compound; space group; theory; result
Y2TiIrSi2; P-4m2; r2SCAN meta-GGA; "cell volume V 116.4 Å³; number of atoms in the cell 6"
ZnIn2SnO6; R3; r2SCAN+rVV10; volume of the unit cell (hexagonal axes, Z = 3) 358.1 Å³
LaInF6; Fm-3m; DFT (PBEsol); "unit cell volume (Z = 4) 677.4 Å³; volume per atom 21.17 Å³"
PbSi2Ge3; F222; DFT (PBE); "conventional cell volume 606.2 Å³; number of atoms in the cell 24; volume per atom 25.26 Å³"
RhTaO4; P2/c; r2SCAN meta-GGA; "unit cell volume 132.3 Å³; number of formula units Z 2; volume per atom 11.03 Å³"
Bi3AsS3; P21/m; r2SCAN meta-GGA; "conventional cell volume 393.8 Å³; number of atoms in the cell 14; volume per atom 28.13 Å³"
Ba2MnTiO6; R-3m; r2SCAN+U; "unit cell volume (hexagonal axes) 782.4 Å³; number of atoms in the cell 60"
CdZnS2; P3m1; r2SCAN+D3(BJ); "cell volume V 88.21 Å³; number of formula units Z 1"
TiW6Re3; P4/nmm; r2SCAN meta-GGA; "unit cell volume 310.0 Å³; number of formula units Z 2; volume per atom 15.50 Å³"
FeRuB2; Imm2; OFR2; volume of the unit cell (8 atoms) 74.76 Å³
columbite-type tin(IV) oxide; -; PET-OMat-S (machine-learned potential); conventional cell volume (12 atoms) 148.5 Å³
BaPdO3; P63/mmc; vdW-DF-C09; "cell volume (Z = 2) 144.1 Å³; volume per atom 14.41 Å³"
KGaPH; P3m1; r2SCAN+D4; "unit-cell volume (Z = 1) 78.36 Å³; volume per atom 19.59 Å³"
NaCrP2S6; P21/c; r2SCAN meta-GGA; "unit cell volume 919.6 Å³; number of atoms in the cell 40; volume per atom 22.99 Å³"
KLiWF6; C2/c; r2SCAN+U; "cell volume V 562.7 Å³; number of atoms in the cell 36"
Cs2N2O3S3; Pm; DFT (PBEsol); cell volume V (Z = 1) 237.4 Å³
Cr3ZnInO8; P63mc; PBE+U; "unit-cell volume (26 atoms) 299.0 Å³; volume per atom 11.50 Å³"
CdMoN2; P63mc; DFT-LDA; unit cell volume (Z = 2) 91.91 Å³
scandium monoantimonide; P63/mmc; PET-OMAD-S (machine-learned potential); "unit cell volume 120.9 Å³; number of atoms in the cell 4"
TlAcSe2; P63/mmc; r2SCAN meta-GGA; "unit cell volume 277.8 Å³; number of atoms in the cell 8"
Zr2NiRu; Pmc21; r2SCAN meta-GGA; "volume of the unit cell 138.1 Å³; number of formula units Z 2"
WGeSi; Amm2; r2SCAN meta-GGA; unit cell volume (Z = 8) 341.8 Å³
NiZnSi; F-43m; r2SCAN meta-GGA; cell volume V (Z = 4) 164.4 Å³
Mg3Sc4Ir; P4/mmm; DFT (PBEsol); "cell volume (8 atoms) 169.1 Å³; volume per atom 21.14 Å³"